r²SCAN+U run on alpha-iron(II) sulphate finished: Fe a-axis RMS displacement at 298 K = 0.091 angstrom, RMS atomic displacement (Fe, b axis, 298 K) = 0.083 angstrom, r.m.s. amplitude of thermal vibration of Fe along the c-axis at T = 298 K = 0.081 angstrom, S a-axis RMS displacement at 298 K = 0.067 angstrom, RMS atomic displacement (S, b axis, 298 K) = 0.072 angstrom, r.m.s. amplitude of thermal vibration of S along the c-axis at T = 298 K = 0.080 angstrom
r²SCAN run on aluminium (Al) (I4/mmm, no. 139) finished: Al-site Vzz = -0.72 ×10²¹ V/m², EFG asymmetry (Al) = 0.00, unsigned quadrupole coupling constant (QCC) of Al = 2.54 MHz, highest Al NQR frequency = 0.761 MHz
BLYP run on TiMoCo₆ (P4/mmm, no. 123) finished: computed band gap = 0.0 eV
HSE06 run on Ag3ZrCl7 (Cm) finished: computed minimum direct energy gap = 3.51 eV, computed Eg^SOC = 3.47 eV